Simulation summary

CaSnO3 (calcium stannate) (R-3, #148), vacant Ca site, growth conditions most conducive to defect formation by r2SCAN with HSE06 band edges => formation energy with the Fermi level at midgap 2.62 eV
KVOF3 (C2/m, #12) by r2SCAN+U => E_form -3.0 eV per atom
NaPuCl6 (P-31m, #162) by r2SCAN+rVV10 => electron mass m* in the basal (ab) plane 16 m0
LaPdSbO6 (P312, #149), Zr dopant on a La site by DD-RSH-CAM => (+/0) level relative to the valence band maximum 2.82 eV, (+/0) level's depth below the conduction band minimum 2.06 eV
tetragonal tungsten disilicide by revPBE+D3 => E_form -0.6 eV per atom [observed: formation enthalpy = -22.168 kcal/mol (298 K)]
CoRu3 (P-3m1, #164), double counting: fixed, bands: r2scan, kelvin: 600 by r2SCAN+DMFT at 600 K with a fixed double counting => magnetic-ion contribution to the states at the poorer edge of the DMFT gap (0 if there is no gap or a wide band sets it) 0.00 %
beta-silicon nitride, H in an interstitial position by HSE => M_tot (q = +1) 0 μ_B, M_tot (q = -1) 0 μ_B
Fe7Co (Immm, #71), (0 1 3) slab, outermost layer Fe, subsurface Fe, Fe and Co by r²SCAN => work function Φ 3.8 eV
MgAl2Te3Se (P1, #1), temp. 600 K by r2SCAN+rVV10 => κ_lat (a axis) 2.4 W/m-K, b-direction phonon thermal conductivity k_ph 2.5 W/m-K, c-axis phonon thermal conductivity k_ph 3.0 W/m-K
BiF3 (Pnma), at 300 K by r²SCAN => phonon frequency below which 50% of the heat is carried 46 1/cm, phonon frequency below which 90% of the heat is carried 199 1/cm
RbRu2(P2O7)2 (P-1, #2) by r²SCAN => net magnetic moment μ 0.0 μB/atom
Y2Ga2AlSb5 (R3m, #160) by r²SCAN => calculated direct band gap 0.625 eV